r2SCAN+rVV10 run on strontium actinium telluride (SrAc₂Te₇) (Cmmm, no. 65) finished: smallest principal plasma frequency ħω_p = 0.36 eV, solar-weighted absorptance of a planar surface = 46 %, localized surface plasmon resonance quality factor −ε_1/ε_2 at 555 nm = 0.63, R at 555 nm = 62 %, polarization contrast in reflectance at 555 nm = 59 points